Rb3LuCl6 in P21/c
functional: r2SCAN+rVV10
cell volume: 648.2 Å³
number of atoms in the cell: 20

Ga2In2PAsSb2 in Amm2
functional: vdW-DF
cell volume: 496.7 Å³
number of formula units Z: 2
volume per atom: 31.04 Å³

TlBr2Cl in Pnna
functional: r2SCAN+rVV10
cell volume: 477.8 Å³
number of formula units Z: 4
volume per atom: 29.86 Å³

Ti4BaO9 in P4/n
functional: HSE
cell volume: 437.6 Å³
number of atoms in the cell: 28
volume per atom: 15.63 Å³

Cd5Zr2Se4Cl10 in P2
functional: r2SCAN+rVV10
cell volume (42 atoms): 1162 Å³

ilmenite-type ZnGeO3
functional: SevenNet-0 (machine-learned potential)
cell volume (hexagonal axes, Z = 6): 310.5 Å³

Ag2Sc2Ba2SeS5 in Cm
functional: MACE-MPA-0 (machine-learned potential)
cell volume: 577.1 Å³
number of formula units Z: 2

W5AlTa4 in P4/mmm
functional: EAM (force field)
cell volume (Z = 1): 168.1 Å³

In8As7Sb in P-4m2
functional: PET-OMAD-S (machine-learned potential)
cell volume: 464.2 Å³
number of formula units Z: 1

ordered Sn0.75Ge0.25SeS in P1
functional: rev-vdW-DF2
cell volume: 341.6 Å³
number of atoms in the cell: 12

Hg2GeO4 in Fddd
functional: r2SCAN+rVV10
cell volume (Z = 8): 802.5 Å³

IrSc3C4 in C2/m
functional: r²SCAN
cell volume (Z = 4): 371.5 Å³
volume per atom: 11.61 Å³

Pd2GaSi in Fm-3m
functional: GGA-PBEsol
cell volume (16 atoms): 224.8 Å³

MgBeTe2 in Pna21
functional: r2SCAN+rVV10
cell volume: 439.7 Å³
number of atoms in the cell: 16

stannite-type CdCu2GeTe4
functional: HSE
cell volume (16 atoms): 462.5 Å³

TiBi2ScO6 in R3
functional: PET-OMat-S (machine-learned potential)
cell volume (hexagonal axes): 398.4 Å³
number of atoms in the cell: 30

Ga4Mg2Ca in I4/mmm
functional: BEEF-vdW
cell volume: 294.8 Å³
number of atoms in the cell: 14

2H-PbI2 in P-3m1
functional: LDA
cell volume (Z = 1): 117.3 Å³

Bi6LiSe8 in R-3
functional: vdW-DF-cx
cell volume (hexagonal axes, Z = 3): 1250 Å³

PbCdS2 in P-4m2
functional: BLYP
cell volume (Z = 1): 132.9 Å³

In3Rh3Nb3LiNa2 in Imm2
functional: GGA-PBEsol
cell volume: 391.3 Å³
number of formula units Z: 2

NbTaO4 in Pmmm
functional: r²SCAN
cell volume: 141.4 Å³
number of formula units Z: 2
volume per atom: 11.78 Å³

W2BiErO9 in Pnma
functional: revTPSS
cell volume (52 atoms): 711.4 Å³

LaIr3Si2 in P6/mmm
functional: GGA-PBEsol
cell volume: 99.43 Å³
number of atoms in the cell: 6
volume per atom: 16.57 Å³